Computed values

DFT (r2SCAN) run on LiSi2N3 (space group Cmc21) finished: net spin moment = 0.0 μB per atom
r2SCAN+rVV10 run on C8H3BrO4Zn (space group P21/c) finished: computed E_gap = 3.5 eV
hybrid DFT (HSE06) run on InAl3P2As2 (space group Cmm2) finished: computed direct band gap = 1.994 eV
DFT (PBEsol) run on potassium hexafluoroplatinate(V) (KPtF6), (11-20) film, about 7 Å thick, with chlorine in place of the outermost fluorine (remark: doubtful: the average over energy may be far from the value at the Fermi level itself, and can even change the other way) finished: DOS near E_F (about ±0.2 eV) = 0.700 states/eV per atom
DFT (r2SCAN) run on TiMnCo2Ir2Al2 (space group P-4m2) finished: incompressibility = 207 GPa
hybrid DFT (HSE06) run on lanthanum oxyorthosilicate (La2SiO5) (space group P21/c), Mg_La, Wyck. 4e, frac. coords [0.01, 0.12, 0.23] finished: (2+/1+) defect level above the top of the valence band = 1.05 eV, (2+/1+) defect level below the bottom of the conduction band = 5.18 eV, (1+/1−) defect level above the top of the valence band = 1.53 eV, (1+/1−) defect level below the bottom of the conduction band = 4.71 eV
DFT (r2SCAN) run on LaIr3Ge2 (space group P6/mmm), (10-10) surface, ending in half a plane of LaIr over Ge finished: surface energy = 1.8 J m⁻²
DFT (r2SCAN) run on Y2Zn2Te (space group R-3m) finished: EFG tensor eigenvalue V_zz for Y = -1.60 ×10²¹ V/m², yttrium electric field gradient (EFG) asymmetry parameter = 0.00, EFG tensor eigenvalue V_zz for Zn = 3.59 ×10²¹ V/m², zinc electric field gradient (EFG) asymmetry parameter = 0.00, absolute value of the nuclear quadrupole coupling constant of zinc = 10.6 MHz, highest Zn NQR frequency = 3.18 MHz
r2SCAN+D3(BJ) run on silicon disulfide (SiS2) (space group P42/nmc) finished: D_calc = 2.465 g/cc, average nearest-neighbor distance ⟨d_NN⟩ = 2.145 angstrom, a-axis length = 3.355 angstrom, c = 11.04 angstrom, mean distance between the silicon site and the 4 closest atoms = 2.145 angstrom [experimental value: SiS2 (Ibam): density 2 g/cm³]
optB88-vdW run on Nb3Cr (space group Immm) (remark: doubtful: it includes the strain energy of another functional's geometry) finished: E_f = 0.1 eV atom⁻¹
DFT (r2SCAN) run on BaGa2GeS6 (space group P1) (remark: signs depend on the cell's orientation) finished: electro-optic coefficient r11 = 2.87 pm/V, electro-optic coefficient r33 = 2.56 pm/V, electro-optic coefficient r22 = 2.29 pm/V, electro-optic coefficient r43 = -2.22 pm/V, electro-optic coefficient r21 = -2.07 pm/V, electro-optic coefficient r12 = 2.03 pm/V
MS0 run on Au8Sn3 (space group C2/m) (remark: doubtful: it includes the strain energy of another functional's geometry) finished: E_f = -0.1 eV atom⁻¹
DFT (r2SCAN) run on Fe2CoGa (space group P4/mmm) finished: Fe magnetic moment = 2.78 μ_B, Co magnetic moment = 1.76 μ_B, Ga magnetic moment = -0.14 μ_B
r2SCAN+U run on Ca5La3Cu8O16 (space group P4/mmm) finished: shear modulus = 62 GPa, Young's modulus = 162 GPa
DFT (r2SCAN) run on Pt2AlSi (space group P4mm) finished: unscreened Drude plasma energy = 5.49 eV, minimum unscreened plasma energy over polarizations = 5.17 eV, energy of the lowest plasmon mode = 20.92 eV, percentage of solar radiation absorbed by an opaque slab = 49 %, visible transmittance T_vis at a film thickness of 10 nm = 29 %, spectral extent of optical hyperbolicity = 0.00 eV
r2SCAN and HSE06 run on Cr2VS4 (space group Cm) finished: highest thickness-shear piezoelectric coupling K² = 2.3 %, highest transverse thin-film piezoelectric coefficient e_31,f = 0.38 C/m², maximum harvesting FOM (e_31,f)²/(ε_0ε_r) = 1.0 GPa
DFT (r2SCAN) run on La6Pt13Al4 (space group Im-3m) finished: EFG tensor eigenvalue V_zz for La = 14.7 ×10²¹ V/m², lanthanum electric field gradient (EFG) asymmetry parameter = 0.00, absolute value of the nuclear quadrupole coupling constant of lanthanum = 73.1 MHz, highest La NQR frequency = 15.7 MHz, EFG tensor eigenvalue V_zz for Al = 4.19 ×10²¹ V/m², aluminum electric field gradient (EFG) asymmetry parameter = 0.00
DFT (r2SCAN) run on CaRuIrGe2 (space group I-4m2) finished: real dielectric function ε_1(633 nm) = 3.8, imaginary part of the relative permittivity at 633 nm = 18
DFT (r2SCAN) run on RbHfF5 (space group Cmce) finished: static dielectric constant κ = 8
TM run on ZrMoO4 (space group I41/amd), (110) face, 8.8 Å thick film finished: net spin moment = 0.3 μB per atom
r2SCAN+rVV10 run on SmH2Br (space group R-3m) finished: EFG tensor eigenvalue V_zz for Br = 2.71 ×10²¹ V/m², bromine electric field gradient (EFG) asymmetry parameter = 0.00, absolute value of the nuclear quadrupole coupling constant of bromine = 20.2 MHz, highest Br NQR frequency = 10.1 MHz
DFT (r2SCAN) run on CaAu7Zn5 (space group Imm2) finished: Fermi-level DOS including spin-orbit effects = 0.29 per eV per atom
DFT (r2SCAN) run on ScIrAl (space group Pnma) finished: incompressibility = 139 GPa
DFT (r2SCAN) run on ScIr3Si7 (space group R-3c) finished: real dielectric function ε_1(633 nm) = 18, imaginary part of the relative permittivity at 633 nm = 14